Simulation summary

Formula & Space group & Functional & Density of states at the Fermi level [per eV per atom] \\
\hline
TiPdZn & I4mm & r²SCAN & 0.46 \\
YSc2B6 & P6/mmm & r²SCAN & 0.29 \\
Ti2Nb3Zn2 & C2/m & r²SCAN & 0.90 \\
Pd6Au5As & Immm & r²SCAN & 0.28 \\
Os4Al13 & C2/m & r²SCAN & 0.27 \\
V4W3Mo & Pmmm & r²SCAN & 0.79 \\
La8RhGe5 & I-4 & r²SCAN & 0.40 \\
Ca2Zn3 & Cmcm & r²SCAN & 0.68 \\
La2Pd5Pt5 & Pmmm & r²SCAN & 0.74 \\
VRh5Al4 & P4/mmm & r²SCAN & 0.36 \\
Ni2IrGe & P4/mmm & r²SCAN & 0.42 \\
Sr2Ag3ZnAl4 & P-4m2 & r²SCAN & 0.43 \\
Ca3Ir4Ge4 & Immm & r²SCAN & 0.39 \\
Y4PdPt5 & C2/m & r²SCAN & 0.50 \\
MnNi5Zn4 & P4/mmm & r²SCAN & 0.37 \\
Ag6In3Al & P21/m & r²SCAN & 0.30 \\
LiSrSnN & I4mm & r²SCAN & 0.21 \\
Sc3FeCo2 & P4/mmm & r²SCAN & 0.60 \\
Ni8P2S & C2/m & r²SCAN & 0.55 \\
Ca2Rh6B & Fm-3m & r²SCAN & 0.64 \\
Ti2Nb2In & C2/m & r²SCAN & 0.82 \\
SrPd2Si & Cmcm & r²SCAN & 0.39 \\
Th2Fe17 & R-3m & r²SCAN & 0.63 \\
Sr2Ca6Mn8O21 & P1 & r²SCAN+U & 0.098 \\
SrLaMg2 & Fm-3m & r²SCAN & 0.91 \\
Ba2RhHfO6 & Fm-3m & r²SCAN & 0.41 \\
Mn5Co6As & Immm & r²SCAN & 0.57 \\
SrLaGa & Pnma & r²SCAN & 0.082 \\
Ta6Mo5Zn & Immm & r²SCAN & 0.63 \\
HfTi3In4 & Pmma & r²SCAN & 0.61 \\
Ti2V2Ga3 & Cmmm & r²SCAN & 0.69 \\
BaPd4Au8 & I4/mmm & r²SCAN & 0.35 \\